Simulation summary

- tetragonal La2 P1 Sb1 (P4/mmm): GGA-PBEsol volume of the conventional unit cell 121.1 Å³, number of atoms in the cell 4, volume per atom 30.27 Å³
- orthorhombic Al1 Cu2 Ru1 (Pmmm): GGA-PBEsol volume of the conventional unit cell 49.68 Å³, number of formula units Z 1, volume per atom 12.42 Å³
- tetragonal Ge1 Pb1 Pt5 (P4/mmm): r²SCAN volume of the conventional unit cell (Z = 1) 118.2 Å³
- Ti3MoRu4 (Pmmm): PET-MAD-S 1.6 (machine-learned potential) volume of the conventional unit cell (Z = 1) 117.4 Å³, volume per atom 14.68 Å³
- SrCu2O2 (I41/amd): GGA-PBEsol volume of the conventional unit cell (20 atoms) 287.2 Å³
- Y4In2O (P21/m): GGA-PBEsol volume of the conventional unit cell 356.0 Å³, number of formula units Z 2
- Mn5Ir (Cmmm): r²SCAN volume of the conventional unit cell (12 atoms) 168.6 Å³
- tetragonal Al1 Pd2 Rh1 (P4/mmm): GGA-PBEsol volume of the conventional unit cell 56.00 Å³, number of formula units Z 1